DFT results

Q: What does LDA give for BiInNa2Cl6 (R3) (lattice fixed to that of Na2InBiBr6)?
A: The hole mass (harmonic mean over directions) is 1.318 m_e.

Q: What does r²SCAN give for Al2GaIn3N6 (Cm) (remark: doubtful)?
A: The hole mass (harmonic mean over directions) is 0.397 m_e.